{"compound": "RbAgPd2F6", "space_group": "#31", "method": "r²SCAN", "net magnetisation [μB per formula unit]": 0.00}
{"compound": "ThCr2Si2-type LaCo2Si2", "space_group": "#139", "method": "PBE", "magnetic moment [μB/formula unit]": 0.00}
{"compound": "RhCo3Ni2Al6", "space_group": "#139", "method": "LDA", "magnetic moment per formula unit [μB]": 0.00}
{"compound": "CsKSrWO5", "space_group": "#129", "method": "r²SCAN", "magnetic moment per formula unit [μB]": 0.00}
{"compound": "GeAs3", "space_group": "#166", "method": "r²SCAN", "net moment per formula unit [μB]": 0.00}
{"compound": "GdY2Zn6Al6", "space_group": "#69", "method": "r²SCAN", "remark": "another spin order may be lower", "total magnetic moment [μB/formula unit]": 7.18}
{"compound": "BaLaMnO4", "space_group": "#107", "method": "r²SCAN+U+rVV10", "remark": "the magnetic order is undecided", "magnetic moment [μB per formula unit]": 4.00}
{"compound": "MoPt2-type VPt2", "method": "HSE06", "remark": "in its own antiferromagnetic order", "total magnetic moment [μB/formula unit]": 0.00}
{"compound": "InPBr", "space_group": "P-3m1", "method": "r²SCAN+rVV10", "net moment [μB/formula unit]": 0.00}
{"compound": "Ir7Fe2", "space_group": "#162", "method": "r²SCAN-L", "remark": "not the ground state", "net magnetic moment [μB per formula unit]": 5.07}
{"compound": "LaFeCo", "space_group": "Imma", "method": "r²SCAN", "net magnetic moment [μB/formula unit]": 3.02}
{"compound": "WPt3", "space_group": "Cm", "method": "r²SCAN", "net moment [μB/formula unit]": 0.00}